- Mn3Ni2O8V [C2/m]: PBE+U unit cell volume (56 atoms) 633.4 Å³, volume per atom 11.31 Å³
- GePtSi [Pmn21]: PBEsol cell volume V (Z = 2) 99.43 Å³, volume per atom 16.57 Å³
- AgLi2PSe4 [I-42m]: PBEsol volume of the conventional unit cell 361.3 Å³, number of atoms in the cell 16
- Ta2NbC3 [Immm]: r2SCAN cell volume V 133.9 Å³, number of atoms in the cell 12
- C15 HfV2 [Fd-3m]: rev-vdW-DF2 unit cell volume 381.8 Å³, number of formula units Z 8
- Al3Ga2Sb5 [R3m]: r2SCAN cell volume (hexagonal axes, 30 atoms) 878.2 Å³
- CoF3 [C2/c]: r2SCANh conventional cell volume 191.4 Å³, number of formula units Z 4
- Au2GePdSr [Imm2]: r2SCAN cell volume V 210.3 Å³, number of formula units Z 2
- AlRh [P3m1]: PET-OMAD-S (machine-learned potential) unit cell volume (4 atoms) 56.78 Å³
- PtPdNi2Si4 [Pm]: PET-MAD-S 1.6 (machine-learned potential) conventional cell volume (8 atoms) 107.1 Å³
- AgCl4In [C2/m]: PBE+D3 cell volume V (12 atoms) 305.1 Å³, volume per atom 25.42 Å³
- CaO3Zr [Cmcm]: PBEsol unit cell volume (20 atoms) 248.7 Å³